Calculations on tetragonal Y2AuZn3Ga4 intermetallic (P-4m2, tetragonal) with r²SCAN yield a real part of the dielectric function at 633 nm of -3.1 and an ε″(633 nm) of 23.

Calculations on hexagonal Ni4AlAs3 (nickel aluminum arsenide) (P-6m2, hexagonal) with GGA-PBEsol yield a formation enthalpy of -0.36 eV atom⁻¹.

With r2SCAN+rVV10, we obtain for monoclinic Ag3IrI2Cl6 (C2/m, monoclinic) an average Bader charge of Ag of 0.58 e, an average Bader charge of Ir of 1.17 e, an average Bader charge of I of -0.13 e and an average Bader charge of Cl of -0.44 e.

With r2SCAN+rVV10, we obtain for β-potassium ditelluride a density-of-states mass of conduction electrons of 0.44 m_0, an effective density of states in the conduction band at 300 K of 7.4e+18 cm^-3, a CB1–CB2 separation of 1.12 eV, a hole eff. mass of 1.2 m_0, a valence band DOS mass of 1.9 m_0 and an effective density of states in the valence band at 300 K of 6.8e+19 cm^-3.